Q: What does r2SCAN + SOC give for In3Pd4Mn in #123?
A: The m_orb(Mn) for M ∥ c is 0.007 μ_B, the m_orb(Pd) for M ∥ c is 0.004 μ_B, the local orbital moment on Mn for spin quantisation along the a axis is 0.006 μ_B and the local orbital moment on Pd for spin quantisation along the a axis is 0.004 μ_B.

Q: What does r2SCAN + SOC give for VCr2Na2Se6 in #12?
A: The μ_orb of V (spins ∥ b) is -0.024 μ_B.

Q: What does r2SCAN + SOC give for Ni8Co2Mn in #12?
A: The μ_orb of Co (spins ∥ b) is 0.074 μ_B.

Task: estimate the r2SCAN + SOC result for IrRuFeTi in #216.
Answer: local orbital moment on Ti for spin quantisation along the a axis 0.010 μ_B, local orbital moment on Fe for spin quantisation along the a axis 0.071 μ_B, local orbital moment on Ru for spin quantisation along the a axis 0.032 μ_B and local orbital moment on Ir for spin quantisation along the a axis 0.058 μ_B

Task: estimate the r2SCAN + SOC result for CuFeLa2N in #123.
Answer: m_orb(Fe) for M ∥ c 0.054 μ_B

Task: estimate the r2SCAN + SOC result for ZnFe2Ti in #123.
Answer: local orbital moment on Ti for spin quantisation along the a axis -0.015 μ_B

Task: estimate the r2SCAN + SOC result for IrCr3V4 in #123.
Answer: m_orb(V) for M ∥ c -0.026 μ_B and local orbital moment on V for spin quantisation along the a axis -0.026 μ_B

Q: What does r2SCAN + SOC give for IrCr3N in #221?
A: The m_orb(Cr) for M ∥ c is 0.023 μ_B and the local orbital moment on Cr for spin quantisation along the a axis is 0.025 μ_B.

Q: What does r2SCAN + SOC give for WTi in #227?
A: The local orbital moment on Ti for spin quantisation along the a axis is -0.050 μ_B and the local orbital moment on W for spin quantisation along the a axis is -0.013 μ_B.

Q: What does r2SCAN + SOC give for CrAlSc2O6 in #146?
A: The m_orb(Cr) for M ∥ c is -0.025 μ_B and the local orbital moment on Cr for spin quantisation along the a axis is -0.024 μ_B.

Task: estimate the r2SCAN + SOC result for VAgCs2Cl6 in #12.
Answer: μ_orb of V (spins ∥ b) -0.043 μ_B

Task: estimate the r2SCAN + SOC result for YTiMnSi2 in I-4m2.
Answer: m_orb(Y) for M ∥ c 0.000 μ_B

Q: What does r2SCAN + SOC give for Pt6CoV2 in #69?
A: The local orbital moment on V for spin quantisation along the a axis is 0.077 μ_B and the m_orb(V) for M ∥ c is 0.069 μ_B.

Task: estimate the r2SCAN + SOC result for Co2VTi3 in #123.
Answer: m_orb(V) for M ∥ c -0.019 μ_B, m_orb(Co) for M ∥ c 0.038 μ_B, local orbital moment on V for spin quantisation along the a axis -0.019 μ_B and local orbital moment on Co for spin quantisation along the a axis 0.038 μ_B

Q: What does r2SCAN + SOC give for Fe14CoGe in Cmmm?
A: The m_orb(Co) for M ∥ c is 0.067 μ_B and the local orbital moment on Co for spin quantisation along the a axis is 0.065 μ_B.

Q: What does r2SCAN + SOC give for NiRh3Pt in C2/m?
A: The μ_orb of Ni (spins ∥ b) is 0.051 μ_B.

Task: estimate the r2SCAN + SOC result for CrKF6 in #148.
Answer: m_orb(Cr) for M ∥ c -0.005 μ_B and local orbital moment on Cr for spin quantisation along the a axis -0.038 μ_B

Task: estimate the r2SCAN + SOC result for La3MnBi5 in P63/mcm.
Answer: m_orb(Mn) for M ∥ c 0.094 μ_B and local orbital moment on Mn for spin quantisation along the a axis 0.091 μ_B

Task: estimate the r2SCAN + SOC result for Zr4CoGe in P4/mcc.
Answer: m_orb(Zr) for M ∥ c -0.002 μ_B, local orbital moment on Zr for spin quantisation along the a axis -0.003 μ_B and local orbital moment on Co for spin quantisation along the a axis 0.029 μ_B

Task: estimate the r2SCAN + SOC result for FeIr in R-3m.
Answer: m_orb(Fe) for M ∥ c 0.088 μ_B

Q: What does r2SCAN + SOC give for Co5Si in #12?
A: The μ_orb of Si (spins ∥ b) is -0.003 μ_B.

Q: What does r2SCAN + SOC give for CrIn2Te4 in #164?
A: The m_orb(Cr) for M ∥ c is 0.032 μ_B and the local orbital moment on Cr for spin quantisation along the a axis is -0.005 μ_B.

Q: What does r2SCAN + SOC give for Co3FeMg2 in #166?
A: The m_orb(Co) for M ∥ c is 0.081 μ_B and the local orbital moment on Co for spin quantisation along the a axis is 0.073 μ_B.

Task: estimate the r2SCAN + SOC result for CoSc2Si in #38.
Answer: m_orb(Co) for M ∥ c 0.059 μ_B and local orbital moment on Co for spin quantisation along the a axis 0.055 μ_B

Task: estimate the r2SCAN + SOC result for CrSbTe in #198.
Answer: local orbital moment on Cr for spin quantisation along the a axis -0.008 μ_B, local orbital moment on Sb for spin quantisation along the a axis -0.003 μ_B and local orbital moment on Te for spin quantisation along the a axis 0.003 μ_B

Task: estimate the r2SCAN + SOC result for VLaGe in #129.
Answer: local orbital moment on V for spin quantisation along the a axis -0.039 μ_B and m_orb(V) for M ∥ c -0.033 μ_B

Q: What does r2SCAN + SOC give for TiPd5Al4 in P4/mmm?
A: The local orbital moment on Ti for spin quantisation along the a axis is -0.003 μ_B.

Task: estimate the r2SCAN + SOC result for Mn3NiRh4 in Pmmm.
Answer: μ_orb of Ni (spins ∥ b) 0.042 μ_B

Q: What does r2SCAN + SOC give for ZnIr2Mn in #225?
A: The orbital magnetic moment of iridium with spins along [1 1 −1] is -0.035 μ_B and the orbital magnetic moment of manganese with spins along [1 −1 0] is 0.084 μ_B.

Task: estimate the r2SCAN + SOC result for Ni14WNb in #123.
Answer: m_orb(Nb) for M ∥ c -0.002 μ_B and local orbital moment on Nb for spin quantisation along the a axis -0.001 μ_B

Q: What does r2SCAN + SOC give for Al2CoY in #65?
A: The m_orb(Co) for M ∥ c is 0.059 μ_B and the m_orb(Co) for M ∥ [1 0.01 0] is 0.055 μ_B.

Task: estimate the r2SCAN + SOC result for K2CuCrSe4 in Fddd.
Answer: m_orb(Cu) for M ∥ c 0.005 μ_B, m_orb(Cr) for M ∥ c -0.014 μ_B, μ_orb of Cu (spins ∥ b) 0.007 μ_B and μ_orb of Cr (spins ∥ b) -0.012 μ_B